DFT results

Calculations on electrons in WMoSe4 (P-6m2) with HSE06 + spin-orbit coupling yield a peak τ-scaled power factor σS²/τ at 300 K of 18 ×10¹⁰ W/(m K² s), a peak τ-scaled power factor σS²/τ at 600 K of 46 ×10¹⁰ W/(m K² s) and a peak τ-scaled power factor σS²/τ at 900 K of 65 ×10¹⁰ W/(m K² s).